Task: estimate the DFT-r2SCAN result for magnesium silicon arsenide (MgSiAs2) (Pna21).
Answer: volume of the unit cell 375.8 Å³ and number of formula units Z 4